First-principles data

According to r²SCAN, scheelite-type NaLaW2O8 (I-4, no. 82) has a shear modulus of 30.8 GPa, a Young's modulus of 80.8 GPa, a Poisson ratio of 0.31, a density of 6.57 g/cm³, a hydrostatic bulk modulus of 71.2 GPa and a universal anisotropy index of 0.63.
At the r²SCAN level, ordered Ba0.5Sr0.5Sn (Pmc21, no. 26) shows a shear modulus of 21.2 GPa, a Young's modulus of 52.5 GPa, a Poisson ratio of 0.24, a density of 5.15 g/cm³, a hydrostatic bulk modulus of 33.4 GPa and a universal anisotropy index of 0.20.
According to r²SCAN, rock-salt ZrN (Fm-3m) has a shear modulus of 158 GPa and a Young's modulus of 396 GPa. In the lab, it shows a shear modulus of 157 GPa (cubic rocksalt) and a Young's modulus of 510 GPa (fcc).
According to r2SCAN+rVV10, YCu2Sb2O4Se2 (I4/mmm, no. 139) has a shear modulus of 47.1 GPa, a Young's modulus of 118 GPa, a Poisson ratio of 0.25, a density of 6.54 g/cm³, a hydrostatic bulk modulus of 73.1 GPa and a universal anisotropy index of 0.71.
According to r2SCAN+rVV10, ordered Ba1.5Sr1.5BiN (P63/mmc, no. 194) has a shear modulus of 31.6 GPa, a Young's modulus of 74.8 GPa, a Poisson ratio of 0.18, a density of 6.06 g/cm³, a hydrostatic bulk modulus of 39.3 GPa and a universal anisotropy index of 0.02.
According to r²SCAN, Mn6CN2 (P-31m, no. 162) has a shear modulus of 86.9 GPa, a Young's modulus of 199 GPa, a Poisson ratio of 0.14, a density of 6.24 g/cm³, a hydrostatic bulk modulus of 93.1 GPa and a universal anisotropy index of 0.02.
At the r²SCAN level, the yttrium manganese indium carbide Y2MnInC (P4/mmm, no. 123) shows a shear modulus of 61.8 GPa, a Young's modulus of 150 GPa, a Poisson ratio of 0.21, a density of 5.92 g/cm³, a hydrostatic bulk modulus of 87.7 GPa and a universal anisotropy index of 0.50.
At the r²SCAN level, CaMg2In3 intermetallic (P63/mmc, no. 194) shows a shear modulus of 10.8 GPa, a Young's modulus of 29.7 GPa, a Poisson ratio of 0.38, a density of 4.76 g/cm³, a hydrostatic bulk modulus of 39.9 GPa and a universal anisotropy index of 1.8.
According to r²SCAN, Zr6Os7Al16 intermetallic (Fm-3m, no. 225) has a shear modulus of 77.6 GPa, a Young's modulus of 202 GPa, a Poisson ratio of 0.30, a density of 8.21 g/cm³, a hydrostatic bulk modulus of 170 GPa and a universal anisotropy index of 1.2.
According to r2SCAN+U, the lanthanum nickel indium oxide La2NiInO6 (P21/c, no. 14) has a shear modulus of 61.5 GPa, a Young's modulus of 162 GPa, a Poisson ratio of 0.32, a density of 7.08 g/cm³, a hydrostatic bulk modulus of 144 GPa and a universal anisotropy index of 0.45.
According to r²SCAN, TiVS2 (Pmma) has a shear modulus of 66.6 GPa, a Young's modulus of 162 GPa, a Poisson ratio of 0.22, a density of 4.29 g/cm³, a hydrostatic bulk modulus of 90.0 GPa and a universal anisotropy index of 1.1.
At the r²SCAN level, Zr2B2N (P-6m2, no. 187) shows a shear modulus of 181 GPa and a Young's modulus of 434 GPa.
According to r²SCAN, La4PtAg3 intermetallic (P4/mmm, no. 123) has a shear modulus of 16.0 GPa, a Young's modulus of 44.2 GPa, a Poisson ratio of 0.38, a density of 8.30 g/cm³, a hydrostatic bulk modulus of 61.5 GPa and a universal anisotropy index of 0.10.
According to r2SCAN+U, MgV3O4 (Pm-3m) has a shear modulus of 106 GPa and a Young's modulus of 266 GPa.
At the r²SCAN level, VCr2Ga (Ama2) shows a shear modulus of 80.3 GPa, a Young's modulus of 191 GPa, a Poisson ratio of 0.19, a density of 6.64 g/cm³, a hydrostatic bulk modulus of 104 GPa and a universal anisotropy index of 0.05.
At the r²SCAN level, AgZn2InPo4 (I-42m, no. 121) shows a shear modulus of 14 GPa and a Young's modulus of 38 GPa.